* Bi2MnSe4 (space group C2/m), (31-2) surface, ending in Se over Bi, from the bulk band edges: r2SCAN+rVV10 surface ionization potential 4.80 eV
* Ca3Fe4V6O24 (space group P-1, #2), (010) slab, O-terminated, with FeO2 beneath, from the bulk band edges: HSE surface ionization potential 8.02 eV
* SnTe2S6 (space group C2/m, #12), (100) slab, Te-terminated, with 2 S beneath, from the bulk band edges: HSE surface ionization potential 5.62 eV
* Ba2V2O7 (space group C2/m), (11-1) surface, ending in 2 O over V, from the bulk band edges: HSE surface ionization potential 7.85 eV
* ZrGeSeTe3 (space group Cmc21, #36), 2D slab, 1 layer: r2SCAN+D3(BJ) surface ionization potential 5.07 eV
* dolomite-type CaCo(CO3)2, (01-12) slab, terminated by a half layer of O, with C, O, a half layer of O and CaCo beneath, from the bulk band edges: r2SCAN+U surface ionization potential 7.04 eV
* Ba6Bi2Te3O18 (space group Immm, #71), (011) slab, Ba-terminated, with O and 2 O beneath, from the bulk band edges: HSE surface ionization potential 4.27 eV
* RbMgCrBr6 (space group P312, #149), (11-20) slab, 13.3 Å film: GGA-PBEsol surface ionization potential 6.17 eV
* Fr2Se, (110) film, about 15 Å thick, with K for the outermost Fr: r²SCAN ionization potential 3.74 eV
* PbZnSeTe, sheet, two layers, turned 180°, Se over a hollow: r2SCAN+D3(BJ) (remark: doubtful) ionization potential 5.58 eV
* CdBeS2 (space group I-42d, #122), (102) slab: r²SCAN surface ionization potential 6.50 eV
* Be2Sn2As3P (space group C2, #5), (11-1) slab, P-terminated, with BeSn beneath, from the bulk band edges: r²SCAN surface ionization potential 5.23 eV